Simulation summary

HoFe₂B₂ (space group I4/mmm) / DFT-r2SCAN / Ho local moment (4f moments not included) -0.06 μB / Fe local moment (4f moments not included) 1.77 μB / B local moment (4f moments not included) -0.15 μB